Ta6Nb6PdPt3 (#146) by DFT-PBEsol => unit cell volume (hexagonal axes, 48 atoms) 810.4 Å³
rocksalt LaBi by PBE+D4 => unit cell volume 287.0 Å³, number of atoms in the cell 8, volume per atom 35.87 Å³
Ca2Ir4Ge3As (#115) by DFT-r2SCAN => unit cell volume 180.2 Å³, number of atoms in the cell 10, volume per atom 18.02 Å³
In2GaBP4 (#121) by PET-OMAD-S (machine-learned potential) => unit cell volume 318.9 Å³, number of formula units Z 2
CuGaOTe (#156) by MACE-MPA-0 (machine-learned potential) => unit cell volume (Z = 1) 77.30 Å³, volume per atom 19.32 Å³
Rh3Pd (#44) by DFT-PBEsol => unit cell volume 110.5 Å³, number of atoms in the cell 8, volume per atom 13.81 Å³
Ba5Ga5Si (#187) by DFT-r2SCAN => unit cell volume (11 atoms) 331.3 Å³
Mg2Cd (C2/c) by r²SCAN+SOC => unit cell volume 256.3 Å³, number of formula units Z 4, volume per atom 21.36 Å³
GeCN2O (#9) by DFT-PBEsol => unit cell volume 194.6 Å³, number of atoms in the cell 20
CoPd (P4/mmm) by DFT-r2SCAN => unit cell volume (2 atoms) 26.24 Å³
ZrTeHI (#160) by r²SCAN+D3(BJ) => unit cell volume (hexagonal axes) 275.2 Å³, number of formula units Z 3
NaMoO3F (#12) by DFT-HSE06 => unit cell volume (Z = 4) 363.4 Å³